Simulation summary

Formula	Space group	Theory	Result
CrAlLa2O6	C2/m	r2SCAN+U	Cv (T = 50 K) 28 J/(mol K); Cv (T = 100 K) 75 J/(mol K); Cv (T = 200 K) 151 J/(mol K); Cv (T = 298 K) 191 J/(mol K); Cv (T = 600 K) 232 J/(mol K); Cv (T = 1000 K) 243 J/(mol K)
GaYN2	Pna2_1	r2SCAN, harmonic, at constant volume	CV(298 K) from r2SCAN harmonic phonons 76.8 J/(mol K)